Formula  Space group  Theory  Result
RbKPaCl6  P-31c  r2SCAN+rVV10  Pa atomic magnetic moment μ(Pa) 0.93 μB
Pu2PdKSe4  Cmcm  r2SCAN+rVV10  Pd atomic magnetic moment μ(Pd) -0.22 μB; Pu atomic magnetic moment μ(Pu) 4.71 μB
ZnNi5Fe2  I4/mmm  r²SCAN  Fe atomic magnetic moment μ(Fe) 2.96 μB; Zn atomic magnetic moment μ(Zn) -0.04 μB
PtFe2Mo  I-4m2  r²SCAN  Mo atomic magnetic moment μ(Mo) -0.89 μB; Pt atomic magnetic moment μ(Pt) -0.04 μB
Ga4Ni2CoSc  R-3m  r²SCAN  Co atomic magnetic moment μ(Co) 1.18 μB; Ni atomic magnetic moment μ(Ni) 0.16 μB
BaMnO(BO3)  Pnma  r2SCAN+U  Mn atomic magnetic moment μ(Mn) 3.29 μB
Rb3CePu2Se6  C2/m  r2SCAN+rVV10  Ce atomic magnetic moment μ(Ce) 1.03 μB; Pu atomic magnetic moment μ(Pu) 4.83 μB
Ba2CaCuSb2F14  C2/c  r2SCAN+U  Cu atomic magnetic moment μ(Cu) 0.79 μB
Cu5AgCl12  P-1  r2SCAN+rVV10  Ag atomic magnetic moment μ(Ag) 0.37 μB
IrBa2O6  P63mc  r²SCAN  Ir atomic magnetic moment μ(Ir) 0.36 μB
CuRh6Fe5  Cmmm  r²SCAN  Cu atomic magnetic moment μ(Cu) 0.04 μB
Ba2LuCmO6  Fm-3m  r²SCAN  Lu atomic magnetic moment μ(Lu) -0.06 μB; local magnetic moment on Cm 5.18 μB; O atomic magnetic moment μ(O) -0.12 μB
CeLa2Cs3S6  C2/m  r2SCAN+rVV10  Ce atomic magnetic moment μ(Ce) 1.00 μB
ZnRh4Fe3  R-3m  r²SCAN  Zn atomic magnetic moment μ(Zn) -0.03 μB
Nb2GdN4  Cmcm  r²SCAN  Gd atomic magnetic moment μ(Gd) 6.87 μB
In4Zr3Sc  P4/mmm  r²SCAN  Sc atomic magnetic moment μ(Sc) 0.43 μB